First-principles data

crystal; space group; functional; result
AcMn7O12; Im-3; r2SCAN meta-GGA; volume of the conventional unit cell (40 atoms) 421.6 Å³
Ga3InN4; Cm; r2SCAN meta-GGA; "volume of the conventional unit cell 198.0 Å³; number of formula units Z 2"
argyrodite-type Ag7AsS6; -; revPBE; "unit cell volume (Z = 4) 1263 Å³; volume per atom 22.55 Å³"
Ag1 Pd1; Pm-3m, #221; OFR2; unit cell volume (Z = 1) 31.49 Å³